CoAgCu3 (space group I4mm) was studied in PET-OMat-S (machine-learned potential), where its unit-cell volume equals 128.7 Å³ and its number of atoms in the cell equals 10.
F2 O6 P2 Te1 (space group P-3, #147) was studied in HSE06+D3, where its unit cell volume (Z = 1) equals 160.3 Å³ and its volume per atom equals 14.57 Å³.